Simulation summary

PtCuAl2 in P3m1 was studied in DFT-PBEsol, where its elastic stiffness constant C33 equals 267.0 GPa, its elastic stiffness constant C44 equals 41.64 GPa, its ħω_p (directional average) equals 6.439 eV, its ab-plane unscreened plasma frequency equals 6.072 eV, its c-axis unscreened plasma energy equals 7.116 eV and its polycrystalline Poisson's ratio ν (Hill average) equals 0.357.

Within DFT-PBEsol, Cs2HgO2 in I4/mmm is found to have an elastic stiffness constant C33 of 59.00 GPa, an elastic stiffness constant C44 of 7.82 GPa, a polycrystalline Poisson's ratio ν (Hill average) of 0.330, a vL (polycrystal) of 2.479 km s⁻¹, a vt (polycrystal) of 1.248 km s⁻¹ and a θD^el of 138.1 K.

Within DFT-PBEsol, LiScS2 in R-3m is found to have an elastic stiffness constant C33 of 92.51 GPa, an elastic stiffness constant C44 of 30.71 GPa, a polycrystalline Poisson's ratio ν (Hill average) of 0.226, a vL (polycrystal) of 6.360 km s⁻¹, a vt (polycrystal) of 3.786 km s⁻¹ and a θD^el of 482.9 K.

Within DFT-PBE, AgHF2 (silver hydrogen difluoride) in R-3m is found to have an elastic stiffness constant C33 of 57.37 GPa, an elastic stiffness constant C44 of 4.03 GPa, a polycrystalline Poisson's ratio ν (Hill average) of 0.435, a vL (polycrystal) of 3.270 km s⁻¹, a vt (polycrystal) of 1.107 km s⁻¹ and a θD^el of 152.1 K.

YRu2P2 in I4/mmm was studied in DFT-PBEsol, where its elastic stiffness constant C33 equals 275.8 GPa, its elastic stiffness constant C44 equals 93.10 GPa, its polycrystalline Poisson's ratio ν (Hill average) equals 0.251, its vL (polycrystal) equals 6.522 km s⁻¹, its vt (polycrystal) equals 3.761 km s⁻¹ and its θD^el equals 501.3 K.

Within DFT-PBEsol, KLiTe in P4/nmm is found to have an elastic stiffness constant C33 of 32.33 GPa, an elastic stiffness constant C44 of 10.53 GPa, a polycrystalline Poisson's ratio ν (Hill average) of 0.254, a vL (polycrystal) of 3.401 km s⁻¹, a vt (polycrystal) of 1.953 km s⁻¹ and a θD^el of 210.5 K.

Within DFT-PBEsol, CuAu-ordered Ga0.5Al0.5N is found to have an elastic stiffness constant C33 of 274.5 GPa, an elastic stiffness constant C44 of 162.0 GPa, a polycrystalline Poisson's ratio ν (Hill average) of 0.261, a HV (empirical estimate) of 16.79 GPa, a vL (polycrystal) of 8.523 km s⁻¹ and a vt (polycrystal) of 4.845 km s⁻¹.

RuCoNiAl3 in P4mm was studied in DFT-PBEsol, where its elastic stiffness constant C33 equals 336.1 GPa, its elastic stiffness constant C44 equals 127.0 GPa, its polycrystalline Poisson's ratio ν (Hill average) equals 0.259, its vL (polycrystal) equals 7.033 km s⁻¹, its vt (polycrystal) equals 4.013 km s⁻¹ and its θD^el equals 578.0 K.

In2GaP3 in I-4m2 was studied in DFT-PBEsol, where its elastic stiffness constant C33 equals 105.9 GPa, its elastic stiffness constant C44 equals 48.12 GPa, its polycrystalline Poisson's ratio ν (Hill average) equals 0.279, its HV (empirical estimate) equals 5.595 GPa, its vL (polycrystal) equals 5.120 km s⁻¹ and its vt (polycrystal) equals 2.834 km s⁻¹.

Within optB88-vdW, hexagonal cadmium(II) telluride is found to have an elastic stiffness constant C33 of 64.94 GPa, an elastic stiffness constant C44 of 9.50 GPa, a polycrystalline Poisson's ratio ν (Hill average) of 0.377, a vL (polycrystal) of 3.100 km s⁻¹, a vt (polycrystal) of 1.375 km s⁻¹ and a θD^el of 139.8 K. In experiments on CdTe (sphalerite, F-43m), the Debye temperature is 164 K (0 K). In experiments on CdTe (zincblende, F-43m), the Poisson's ratio is 0.41, the longitudinal speed of sound is 3.4 km/s (300 K) and the transverse speed of sound is 1.7 km/s (300 K).